First-principles data

Ti3NbSiC2 [Cmcm] was studied in r²SCAN, where its unit-cell volume equals 361.2 Å³ and its number of atoms in the cell equals 28. Within r²SCAN, orthorhombic Re6C2N [Cmcm, No. 63] is found to have a unit cell volume of 413.3 Å³ and a number of atoms in the cell of 36. Within PET-OMAD-S (machine-learned potential), tetragonal InZnNbHf [P4mm, No. 99] is found to have a volume of the conventional unit cell of 72.58 Å³, a number of atoms in the cell of 4 and a volume per atom of 18.14 Å³. Within r2SCAN+rVV10, hexagonal NaSiP [P6_3mc, No. 186] is found to have a volume of the conventional unit cell (6 atoms) of 121.4 Å³. Within GGA-PBEsol, orthorhombic SnSi2N4 [Imma, No. 74] is found to have a cell volume (28 atoms) of 276.8 Å³ and a volume per atom of 9.887 Å³. Within PET-OMat-S (machine-learned potential), rhombohedral SiGe [R3m, No. 160] is found to have a conventional cell volume (hexagonal axes) of 527.5 Å³, a number of formula units Z of 12 and a volume per atom of 21.98 Å³. CaTiPd2 [P4/mmm] was studied in r²SCAN, where its unit-cell volume (4 atoms) equals 74.52 Å³ and its volume per atom equals 18.63 Å³. Within GAM, monoclinic ZnMgHgS3 [Cm, No. 8] is found to have a conventional cell volume (24 atoms) of 570.9 Å³ and a volume per atom of 23.79 Å³. Pb4HgSTe4 [R3m] was studied in r²SCAN, where its conventional cell volume (hexagonal axes) equals 1251 Å³, its number of atoms in the cell equals 30 and its volume per atom equals 41.69 Å³. c-Na3SbS4 was studied in GGA-PBEsol, where its unit-cell volume equals 358.1 Å³ and its number of formula units Z equals 2. Within GGA-PBEsol, orthorhombic Sr3AsBi [Pmmn, No. 59] is found to have a unit cell volume of 351.9 Å³ and a number of atoms in the cell of 10. Within RPBE, rhombohedral Co6Zr7 [R-3m, No. 166] is found to have a volume of the unit cell (hexagonal axes) of 654.7 Å³ and a number of atoms in the cell of 39. Within r²SCAN, orthorhombic ordered Ga0.5In0.5As [Pmc2_1, No. 26] is found to have a cell volume V of 204.1 Å³ and a number of atoms in the cell of 8. tetragonal NbLiO3 [P4/mbm, No. 127] was studied in GGA-PBEsol, where its volume of the conventional unit cell (Z = 2) equals 112.2 Å³. tetragonal Sc2AsSe [P4/mmm, No. 123] was studied in GGA-PBEsol, where its cell volume (Z = 1) equals 78.99 Å³. monoclinic SnGeSi4 [Cm, No. 8] was studied in PET-OMAD-S (machine-learned potential), where its conventional cell volume equals 269.5 Å³ and its number of atoms in the cell equals 12.